Computed values

Compound; Space group; System; Method; Remark; Result
rubidium bismuth telluride RbBiTe2; R-3m, #166; -; PET-OMat-S (machine-learned potential); doubtful; "lattice thermal conductivity (κxx + κyy + κzz)/3 at 300 K 1.154 W m⁻¹ K⁻¹; basal-plane (⊥ c) lattice thermal conductivity at T = 300 K 1.284 W m⁻¹ K⁻¹; c-axis lattice thermal conductivity at 300 K 0.893 W m⁻¹ K⁻¹; average lattice thermal conductivity of the isotopically pure crystal at 300 K 1.158 W m⁻¹ K⁻¹"
tantalum aluminum carbide Ta3Al2C; P4_132, #213; dilute O_C defect; DFT-r2SCAN; -; "solution energy at the solubility limit 1.54 eV; volume difference relative to the pure host -1.9 Å³ per solute atom"
Pt6AlGe; P4/mmm; -; DFT-r2SCAN; -; "spectral reflectance R(λ) at 450 nm 64 %; spectral reflectance R(λ) at 550 nm 60 %; spectral reflectance R(λ) at 633 nm 61 %; spectral reflectance R(λ) at 650 nm 61 %"
CoSi2 on Ga2AsSb(001); -; -; r²SCAN with HSE06 band edges; "this method failed a lab check: a barrier's change between two contacts on one III–V crystal; this method failed a lab check: a barrier's change between two nitrides or other such compounds on Si or Ge"; "n-type Schottky barrier height 0.159 eV; p-type Schottky barrier height 0.253 eV"
HfMn2AsP; P4/mmm, #123; superlattice period 1 + 1; DFT-r2SCAN; -; atomic volume 13.8 Å^3/atom
Lu-123 (Ba2LuCu3O7); -; -; DFT-r2SCAN; -; "elastic constant C11 245 GPa; elastic constant C12 132 GPa; elastic constant C13 68.5 GPa; elastic constant C22 276 GPa; elastic constant C23 65.5 GPa; elastic constant C33 158 GPa"
ytterbium chromium silicide YbCr2Si2; I4/mmm, #139; (100)-oriented surface, 3.7 Å thick; DFT-r2SCAN; doubtful; vacuum work function 3.74 eV
YB12H12; C2/c, #15; -; DFT-r2SCAN; -; formation energy -0.29 eV/atom